Simulation summary

Task: estimate the r2SCAN result for Au₂Nb₄PdPt₈ (Cm).
Answer: density 16.85 g/cm³, energy above competing phases 36 meV/atom, cohesive energy 6.08 eV/atom and states at Fermi level 0.52 per eV per atom

Q: What does PET-OMat-S (machine-learned potential) give for C₃NbSiW (P3m1) (biaxial ε_∥ = -0.8%, (10-10) plane)?
A: The lowest optical phonon at the zone centre (negative if imaginary) is 61.31 cm⁻¹.

Q: What does r2SCAN+rVV10 give for Cl₅Hg₂K (P2₁/m)?
A: The static dielectric constant is 11.0.

Task: estimate the r2SCAN result for Cu₄Se₃Tl (P4/mmm).
Answer: formation energy -0.24 eV/atom

Task: estimate the r2SCAN result for CaCuGeLa (F-43m).
Answer: states at the Fermi level 0.26 per eV per atom

Q: What does r2SCAN with HSE06 band edges give for zinc blende GaN?
A: The p type limit above valence band is 0.06 eV and the n type limit below conduction band is -1.53 eV.

Task: estimate the r2SCAN with HSE06 band edges result for La on Ba's site in BaPt2S3 (P41212) (in the growth that favours it most).
Answer: formation energy with Fermi level in mid gap 1.09 eV

Q: What does HSE06 give for TlLuBeS3 (Cmcm)?
A: The calculated least direct gap is 3.31 eV, the calculated band gap with spin-orbit coupling is 2.74 eV and the calculated least direct gap with spin-orbit coupling is 3.29 eV.

Task: estimate the r2SCAN+rVV10 result for C₇H₈AgN₃O₄ (P-1).
Answer: mean Bader basin volume (Ag) 20.3 Å³, mean Bader basin volume (C) 9.6 Å³, mean Bader basin volume (O) 14.9 Å³, mean Bader basin volume (N) 9.8 Å³ and mean Bader basin volume (H) 5.2 Å³

Q: What does PET-OMat-S (machine-learned potential) give for Sr4Cd (Pm-3m)?
A: The longitudinal speed of sound in a polycrystal is 2.724 km/s, the transverse speed of sound in a polycrystal is 1.451 km/s and the elastic Debye temperature is 128.3 K.

Task: estimate the r2SCAN+U result for Cs₂F₆W (P-3m1).
Answer: sizes of spin moments (with spin-orbit coupling, W) 0.92 μB and net spin moment (with spin-orbit coupling) 1.93 μB per formula unit

Task: estimate the HSE06 result for the (010) surface of WMoS4 (Cmm2) (ending in 2 S over WMo, from the bulk band edges).
Answer: surface electron affinity 4.11 eV

Task: estimate the r2SCAN+rVV10 result for ordered Mg₀.₅Hg₀.₅Te (I-42d).
Answer: bulk modulus 40 GPa

Task: estimate the HSE06 result for NiY₂Zn (P2₁/m) ([001] axis strained uniaxially by +1.6%).
Answer: calculated band gap 0.00 eV

Q: What does r2SCAN+rVV10 with HSE06 band edges give for substitutional dysprosium on the hafnium site (DyHf) in CdI2-type HfS₂ (growth conditions giving the lowest defect formation energy)?
A: The formation energy with Fermi level at valence band top (charge +1) is 2.38 eV, the formation energy with Fermi level at valence band top (charge 0) is 1.69 eV and the formation energy with Fermi level at valence band top (charge -1) is 1.72 eV.

Q: What does HSE06 give for AgP₃S₆ (P2/c)?
A: The calculated least direct gap is 2.62 eV and the calculated band gap with spin-orbit coupling is 2.53 eV.

Task: estimate the r2SCAN+U and HSE06 result for Ge₂O₇V₂ (C2/c).
Answer: strongest infrared line 715 cm-1, strongest infrared line's intensity 1592 km/mol, total infrared intensity 8569 km/mol and highest polar longitudinal frequency 956 cm-1

Task: estimate the r2SCAN+U result for MnTi3Sn2(PO4)6 (R3).
Answer: gap slope with pressure 24.7 meV/GPa, calculated gap slope with log volume -1.20 eV, calculated least direct gap slope with log volume -1.15 eV, log moment slope with log volume 0.00 and hydrostatic bulk modulus 48.6 GPa

Q: What does r2SCAN+rVV10 give for C₁₄H₈Ag₂N₈ (P-1)?
A: The elastic constant (C24) is 12.2 GPa, the elastic constant (C25) is 0.3 GPa, the elastic constant (C26) is 1.1 GPa, the elastic constant (C34) is 37.1 GPa, the elastic constant (C35) is 1.4 GPa and the elastic constant (C36) is -0.8 GPa.

Task: estimate the r2SCAN result for Ga₇Sr₈ (P2₁3).
Answer: elastic constant (C11) 60.5 GPa, elastic constant (C12) 16.6 GPa and elastic constant (C44) 21.1 GPa

Q: What does r2SCAN give for B₂In₂MgO₆ (P-1)?
A: The hydrostatic bulk modulus is 77.6 GPa.

Task: estimate the r2SCAN result for YAgSeS (Cmm2).
Answer: shear modulus 30.0 GPa, Young's modulus 78.0 GPa, Poisson ratio 0.30, density 5.51 g/cm³, hydrostatic bulk modulus 64.8 GPa and universal anisotropy index 0.25

Q: What does HSE06+SOC give for In0.875Al0.125P/InAs0.375P0.625 on InP(001)?
A: The electron barrier from the first layer into the second is -0.342 eV, the hole barrier from the first layer into the second is -0.275 eV, the calculated first layer's gap is 1.573 eV and the calculated second layer's gap is 0.956 eV.

Q: What does r2SCAN+U give for Ba₃O₄₀Ti₂₀ (C2/m)?
A: The formation energy is -3.32 eV/atom.